Simulation summary

r²SCAN+D4 run on SbICl8 (Cm) finished: unit cell volume = 629.6 Å³, number of atoms in the cell = 20, volume per atom = 31.48 Å³
r2SCAN meta-GGA run on V-Fe-Al compound VFe6Al5 (P2/m) finished: unit cell volume = 145.8 Å³, number of formula units Z = 1
r2SCAN meta-GGA run on yttrium zirconium arsenide Y3ZrAs4 (Cmmm) finished: unit cell volume (16 atoms) = 373.6 Å³
vdW-DF-cx run on Nb2Ti3Cu4 (P-3m1) finished: unit cell volume = 132.8 Å³, number of atoms in the cell = 9
DFT (PBEsol) run on fcc Rh finished: unit cell volume = 53.99 Å³, number of atoms in the cell = 4
r2SCAN meta-GGA run on Ag2CuHF6 (Pmn2_1) finished: unit cell volume = 260.8 Å³, number of formula units Z = 2
r2SCAN meta-GGA run on Y3Zn2Ga7 (Cmmm) finished: unit cell volume = 459.6 Å³, number of atoms in the cell = 24, volume per atom = 19.15 Å³
DFT (PBEsol) run on Sr3Ti2SnO9 (P-3m1) finished: unit cell volume = 184.5 Å³, number of atoms in the cell = 15
MACE-MPA-0 (machine-learned potential) run on fcc Pt finished: unit cell volume = 62.88 Å³, number of atoms in the cell = 4
r²SCAN-L run on TiNiAgAl (F-43m) finished: unit cell volume = 232.1 Å³, number of formula units Z = 4
r²SCAN+rVV10 run on Hf15Ti4C16As4 (R-3m) finished: unit cell volume (hexagonal axes, Z = 3) = 1564 Å³
r²SCAN+rVV10 run on holmium magnesium selenide Ho2MgSe4 (Fd-3m) finished: unit cell volume = 1531 Å³, number of formula units Z = 8, volume per atom = 27.34 Å³